NdNiAl₂ in Cmcm, orthorhombic (uniaxially strained by -1% along [001]) was studied in DFT (PBEsol), where its computed band gap equals 0.00 eV. Al₃P₂As in C2/m, monoclinic (keeping the Ga₃P₂As lattice) was studied in HSE06 hybrid DFT, where its computed band gap equals 0.90 eV. Within HSE06 hybrid DFT, Co2Se in Cmcm is found to have a computed band gap of 0.00 eV. In experiments on CuGaTe2 (I-42d), the band gap is 1.23 eV (chalcopyrite). Within MGGAC, chalcopyrite CuGaTe₂ is found to have a computed band gap of 1.46 eV. AsP₂ in C2/m, monoclinic was studied in HSE06 hybrid DFT, where its computed band gap equals 0.00 eV. C₁₁H₁₂NO₅P in P2₁, monoclinic was studied in HSE06 hybrid DFT, where its computed band gap equals 4.50 eV. Cd31SnSe24S8 in Cm was studied in HSEsol, where its computed band gap equals 0.95 eV. Within rev-vdW-DF2, TaIrCuAl₅ in P3m1, trigonal is found to have a computed band gap of 0.00 eV.